Al3Zn5P4 [Cm, no. 8] by PET-MAD-S 1.6 (machine-learned potential) (remark: doubtful: it relaxed to a cell whose proportions differ from the given one's by over 8%) -> formation energy from the elements 0.14 eV per atom
C14H13NOS [P21, no. 4] by r²SCAN+rVV10 -> formation energy from the elements -0.05 eV per atom
K2CuP4O12 [Cc, no. 9] by r²SCAN -> formation energy from the elements -2.23 eV per atom
C15H17O4P [P21, no. 4] by r²SCAN+rVV10 -> formation energy from the elements -0.33 eV per atom
HoNiAl2 [Cmcm, no. 63] by r²SCAN -> formation energy from the elements -0.69 eV per atom
C8H8Cu2Mo4N4O13 [P-1, no. 2] by r²SCAN+rVV10 -> formation energy from the elements -0.86 eV per atom
Ca3Rh2Zn [R-3c, no. 167] by r²SCAN -> formation energy from the elements -0.36 eV per atom
Ni2PdCu9 [P4/mmm, no. 123] by r²SCAN -> formation energy from the elements -0.01 eV per atom